compound; symmetry; method; result
Na2Nb4O11; Cc; r2SCAN shifted to the HSE06 gap; "static index of refraction (electronic only) 2.21; optical dielectric constant 4.89; RI at 589 nm 2.29; long-wavelength birefringence 0.106; birefringence (λ = 589 nm) 0.123; reciprocal dispersive power 21"
CsBa2UO5; Immm; r2SCAN+U shifted to the HSE06 gap; "static index of refraction (electronic only) 1.92; optical dielectric constant 3.68; RI at 589 nm 1.96; long-wavelength birefringence 0.077; birefringence (λ = 589 nm) 0.082; reciprocal dispersive power 34"
Na₂(NH₃)H₂; Cm; r2SCAN+rVV10 shifted to the HSE06 gap; "static index of refraction (electronic only) 1.56; optical dielectric constant 2.43; RI at 589 nm 1.60; long-wavelength birefringence 0.060; birefringence (λ = 589 nm) 0.067; reciprocal dispersive power 22"
Co₆OF₁₁; Amm2; r2SCAN+U shifted to the HSE06 gap; "static index of refraction (electronic only) 1.68; optical dielectric constant 2.81; RI at 589 nm 1.74; long-wavelength birefringence 0.243; birefringence (λ = 589 nm) 0.353; reciprocal dispersive power 9.6"
FrAsCl₆; C2/c; r2SCAN+rVV10 shifted to the HSE06 gap; "static index of refraction (electronic only) 1.87; optical dielectric constant 3.51; RI at 589 nm 1.95; long-wavelength birefringence 0.013; birefringence (λ = 589 nm) 0.025; direct absorption edge (α = 1 μm⁻¹) 2.77 eV"
Ba₂ZrGeO₆; Fm-3m; r2SCAN shifted to the HSE06 gap; "static index of refraction (electronic only) 2.03; optical dielectric constant 4.13; RI at 589 nm 2.07; reciprocal dispersive power 42; direct absorption edge (α = 1 μm⁻¹) 5.92 eV; theoretical absorption onset relative to the band gap 0.32 eV"
BaHf(AsO4)2; P-3; r2SCAN shifted to the HSE06 gap; "static index of refraction (electronic only) 1.74; optical dielectric constant 3.04; RI at 589 nm 1.77; long-wavelength birefringence 0.027; birefringence (λ = 589 nm) 0.028; reciprocal dispersive power 52"
C₈H₅Cl₂NO₂S₄; P-1; r2SCAN+rVV10 shifted to the HSE06 gap; "static index of refraction (electronic only) 1.98; optical dielectric constant 3.91; RI at 589 nm 2.08; long-wavelength birefringence 0.431; birefringence (λ = 589 nm) 0.571; reciprocal dispersive power 9.5"
Li₂(BF₄)F; I4₁/amd; r2SCAN shifted to the HSE06 gap; "static index of refraction (electronic only) 1.35; optical dielectric constant 1.81; RI at 589 nm 1.35; long-wavelength birefringence 0.009; birefringence (λ = 589 nm) 0.009; reciprocal dispersive power 150"
C₂₆H₂₀Eu₂N₄O₁₈; P-1; r2SCAN+rVV10 shifted to the HSE06 gap; "static index of refraction (electronic only) 1.75; optical dielectric constant 3.05; RI at 589 nm 1.80; long-wavelength birefringence 0.311; birefringence (λ = 589 nm) 0.335; reciprocal dispersive power 11"
KGe₂VCl₈; P-1; r2SCAN+U+rVV10 shifted to the HSE06 gap; "static index of refraction (electronic only) 1.95; optical dielectric constant 3.82; RI at 589 nm 2.04; long-wavelength birefringence 0.098; birefringence (λ = 589 nm) 0.170; direct absorption edge (α = 1 μm⁻¹) 2.59 eV"
BiCu₅S₄; Pmmn; r2SCAN shifted to the HSE06 gap; "static index of refraction (electronic only) 4.00; optical dielectric constant 16.0; RI at 589 nm 3.67; long-wavelength birefringence 0.415; birefringence (λ = 589 nm) 0.374; direct absorption edge (α = 1 μm⁻¹) 0.72 eV"
Ca₅PbBr₁₂; C2/m; r2SCAN+rVV10 shifted to the HSE06 gap; "static index of refraction (electronic only) 1.86; optical dielectric constant 3.44; RI at 589 nm 1.90; long-wavelength birefringence 0.047; birefringence (λ = 589 nm) 0.051; reciprocal dispersive power 27"
Sr₂CrO₅; C2/m; r2SCAN shifted to the HSE06 gap; "static index of refraction (electronic only) 2.02; optical dielectric constant 4.08; RI at 589 nm 2.23; long-wavelength birefringence 0.058; birefringence (λ = 589 nm) 0.095; direct absorption edge (α = 1 μm⁻¹) 2.17 eV"
Tl₂BaTcBr₈; P2/m; r2SCAN+rVV10 shifted to the HSE06 gap; "static index of refraction (electronic only) 2.19; optical dielectric constant 4.80; RI at 589 nm 2.71; long-wavelength birefringence 0.198; birefringence (λ = 589 nm) 0.797; direct absorption edge (α = 1 μm⁻¹) 1.98 eV"
Li₂BaPaF₈; I-4; r2SCAN shifted to the HSE06 gap; "static index of refraction (electronic only) 1.49; optical dielectric constant 2.22; RI at 589 nm 1.50; long-wavelength birefringence 0.019; birefringence (λ = 589 nm) 0.020; reciprocal dispersive power 86"
vuagnatite (CaAlSiO₄(OH)); -; r2SCAN shifted to the HSE06 gap; "static index of refraction (electronic only) 1.70; optical dielectric constant 2.88; RI at 589 nm 1.71; long-wavelength birefringence 0.014; birefringence (λ = 589 nm) 0.014; reciprocal dispersive power 79"
TmYCr2O8; F222; r2SCAN+U shifted to the HSE06 gap; "static index of refraction (electronic only) 2.16; optical dielectric constant 4.69; RI at 589 nm 2.54; long-wavelength birefringence 0.173; birefringence (λ = 589 nm) 0.123; direct absorption edge (α = 1 μm⁻¹) 2.32 eV"
Ag2In2GeSe6; Cc; r2SCAN+rVV10 shifted to the HSE06 gap; "static index of refraction (electronic only) 2.70; optical dielectric constant 7.31; RI at 589 nm 3.00; long-wavelength birefringence 0.061; birefringence (λ = 589 nm) 0.125; direct absorption edge (α = 1 μm⁻¹) 1.65 eV"
rhombohedral silver bismuth diselenide; R-3m; r2SCAN shifted to the HSE06 gap with spin–orbit coupling; "static index of refraction (electronic only) 4.71; optical dielectric constant 22.1; RI at 589 nm 6.03; long-wavelength birefringence 0.282; birefringence (λ = 589 nm) 0.380; direct absorption edge (α = 1 μm⁻¹) 1.01 eV"
HfSn2F8; C2/m; r2SCAN+rVV10 shifted to the HSE06 gap; "static index of refraction (electronic only) 1.68; optical dielectric constant 2.84; RI at 589 nm 1.72; long-wavelength birefringence 0.061; birefringence (λ = 589 nm) 0.077; reciprocal dispersive power 29"
RbOsOCl₄; C2/m; r2SCAN+rVV10 shifted to the HSE06 gap; "static index of refraction (electronic only) 2.53; optical dielectric constant 6.38; long-wavelength birefringence 1.013; birefringence (λ = 589 nm) 3.640; direct absorption edge (α = 1 μm⁻¹) 1.51 eV"
KCu₂H₃P₂O₈F₂; C2/m; r2SCAN shifted to the HSE06 gap; "static index of refraction (electronic only) 1.58; optical dielectric constant 2.50; RI at 589 nm 1.60; long-wavelength birefringence 0.061; birefringence (λ = 589 nm) 0.067; reciprocal dispersive power 53"
KCuF6; R-3m; r2SCAN shifted to the HSE06 gap; "static index of refraction (electronic only) 1.97; optical dielectric constant 3.88; RI at 589 nm 2.20; long-wavelength birefringence 0.075; birefringence (λ = 589 nm) 0.104; direct absorption edge (α = 1 μm⁻¹) 2.77 eV"
NaAg₂UCl₈; P-1; r2SCAN+U shifted to the HSE06 gap; "static index of refraction (electronic only) 1.89; optical dielectric constant 3.59; RI at 589 nm 1.87; long-wavelength birefringence 0.121; birefringence (λ = 589 nm) 0.564; direct absorption edge (α = 1 μm⁻¹) 1.92 eV"
NH₄(HF)₇F; P2₁/c; r2SCAN+rVV10 shifted to the HSE06 gap; "static index of refraction (electronic only) 1.33; optical dielectric constant 1.77; RI at 589 nm 1.33; long-wavelength birefringence 0.015; birefringence (λ = 589 nm) 0.015; reciprocal dispersive power 130"
Ba₂P₂Se₆ (barium hexaselenodiphosphate(IV)); P2₁/c; r2SCAN+rVV10 shifted to the HSE06 gap; "static index of refraction (electronic only) 2.43; optical dielectric constant 5.91; RI at 589 nm 2.58; long-wavelength birefringence 0.132; birefringence (λ = 589 nm) 0.150; reciprocal dispersive power 12"
Fe2Ge3; P-4c2; r2SCAN shifted to the HSE06 gap; "static index of refraction (electronic only) 6.06; optical dielectric constant 36.7; RI at 589 nm 4.65; long-wavelength birefringence 0.019; birefringence (λ = 589 nm) 0.674; direct absorption edge (α = 1 μm⁻¹) 0.46 eV"
ZnB2S4O16; P21/c; r2SCAN shifted to the HSE06 gap; "static index of refraction (electronic only) 1.59; optical dielectric constant 2.54; RI at 589 nm 1.60; long-wavelength birefringence 0.025; birefringence (λ = 589 nm) 0.026; reciprocal dispersive power 87"
RbYZnBr₆; P312; r2SCAN+rVV10 shifted to the HSE06 gap; "static index of refraction (electronic only) 1.79; optical dielectric constant 3.20; RI at 589 nm 1.83; long-wavelength birefringence 0.029; birefringence (λ = 589 nm) 0.036; reciprocal dispersive power 28"
Sr2ZnTiS5; Cmc21; r2SCAN shifted to the HSE06 gap; "static index of refraction (electronic only) 2.67; optical dielectric constant 7.15; RI at 589 nm 3.25; long-wavelength birefringence 0.270; birefringence (λ = 589 nm) 0.751; direct absorption edge (α = 1 μm⁻¹) 1.42 eV"
Ba₃Br₂F₄; I4/mmm; r2SCAN shifted to the HSE06 gap; "static index of refraction (electronic only) 1.70; optical dielectric constant 2.88; RI at 589 nm 1.72; long-wavelength birefringence 0.018; birefringence (λ = 589 nm) 0.020; reciprocal dispersive power 48"